Calculated properties

r2SCAN meta-GGA predicts that CuNi3Y4 (Pmm2) has a real relative permittivity (n² − k²) at 633 nm of -4.0 and an imaginary part of the relative permittivity at 633 nm of 18.
r²SCAN+rVV10 gives PaBiS4 (C2/m) an elastic tensor component C44 of 32.9 GPa, an elastic tensor component C55 of 24.6 GPa, an elastic tensor component C66 of 13.0 GPa, an elastic tensor component C15 of -10.9 GPa, an elastic tensor component C25 of -6.8 GPa and an elastic tensor component C35 of -27.0 GPa.
r²SCAN with spin–orbit coupling predicts that stannite SnCdAg2Se4 (remark: The undoped crystal's own electrons and holes change the coefficient by 10 μV/K or more up to 10¹⁸ per cm³ at 300 K, up to 10¹⁹ at 600 K and up to 10²⁰ at 900 K, and the second set's often at heavier doping and lower temperature too. Those values, of which some even have their sign reversed, hang on the gap, and on giving electrons and holes the same relaxation time. r2SCAN usually makes a gap too narrow. HSE06 gives these bands a gap of 0.65 eV) has a thermoelectric power of the undoped crystal at 300 K of -195 μV/K, a thermoelectric power of the undoped crystal at 600 K of -108 μV/K and a thermoelectric power of the undoped crystal at 900 K of -81 μV/K.
GGA-PBEsol predicts that NiRu2 (Cmcm) has a calculated band gap of 0.00 eV.
r²SCAN with spin–orbit coupling predicts that orthorhombic MnNiGe (Pnma) has a spin-only magnetisation of 0.97 T.
r²SCAN with spin–orbit coupling gives Ca3SbAs (Pmmn) (remark: The undoped crystal's own electrons and holes change the coefficient by 10 μV/K or more up to 10¹⁸ per cm³ at 900 K, and the second set's often at heavier doping and lower temperature too. Those values hang on the gap, and on giving electrons and holes the same relaxation time. r2SCAN usually makes a gap too narrow. HSE06 gives these bands a gap of 1.19 eV) an undoped thermopower S at 600 K with relaxation time inversely proportional to the DOS of -147 μV/K and an undoped thermopower S at 900 K with relaxation time inversely proportional to the DOS of -46 μV/K.
HSE06 hybrid DFT predicts that AlPtTa6 (Pm-3) has a calculated band gap of 0.00 eV.
r²SCAN+U gives FeNaO2 (Pna21) (T = 600 K) a frequency at 50% cumulative lattice thermal conductivity for 100 nm grains of 75 1/cm and a frequency at 90% cumulative lattice thermal conductivity for 100 nm grains of 192 1/cm.